crystal & symmetry & functional & remark & magnetic moment [μB per formula unit] \\
\hline
Mn-Ni-Zn compound MnNi6Zn & P4/mmm & r2SCAN & - & 6.47 \\
Y4AlN3 & P63/mmc & r2SCAN & - & 0.00 \\
potassium palladium arsenide (KPd4As2) & R-3m & r2SCAN & - & 0.00 \\
MnNi2SnN & P4/mmm & PBEsol & another spin order may be lower & 2.09 \\
Zr-Nb-Fe-Zn compound Zr5NbFe3Zn3 & Cmm2 & r2SCAN & another spin order may be lower & 1.77 \\
BaCuCrAs2 & I-4m2 & MVS & - & 3.0 \\
Rb2VO3F & Pnma & PBE+U & - & 0.00 \\
Li-Pd-Cu-Au compound LiPdCuAu & P4/nmm & r2SCAN & - & 0.00 \\
Pt-Fe compound PtFe & Pm-3m & r2SCAN & not the ground state & 3.62 \\
silver iron indium oxide (Ag2FeInO4) & C2/m & LDA & - & 0.00 \\
gadolinium gold aluminum silicide (Gd2AuAl6Si4) & R-3m & r2SCAN & - & 14.32 \\
LaCu3Se3 & P-31m & HSE06 & - & 0.00 \\
lanthanum iron molybdenum oxide (LaFeMoO6) & P3 & r2SCAN+U & - & 0.00 \\
TiNb3Ni12 & Pmm2 & r2SCAN & - & 0.00 \\
yttrium osmium hydride (YOsH3) & Cmcm & PBEsol & - & 0.00 \\
Na5BiO5 & C2/m & r2SCAN & - & 0.00 \\
scandium manganese gallium germanide (Sc2Mn12GaGe11) & P-6m2 & r2SCAN & - & 0.53 \\
V-Pt-Ga compound VPtGa & P-62m & r2SCAN & another spin order may be lower & 1.96 \\
barium tin ruthenium oxide (Ba3Sn2RuO9) & P4/mmm & r2SCAN & the magnetic order is undecided & 2.1 \\
Y-Co-Ga compound Y2Co3Ga9 & Cmcm & PBE & - & 0.00 \\
titanium tantalum vanadium sulfide (Ti2TaVS8) & Cmm2 & PBE & another spin order may be lower & 1.45 \\
Sr-Hg-Sn compound Sr3Hg2Sn3 & Cmcm & r2SCAN & - & 0.00 \\
CsAsTeO6 & Imma & HSE06 & - & 0.00 \\
Co-Ni-Al compound CoNiAl & P3m1 & PBEsol & another spin order may be lower & 1.20 \\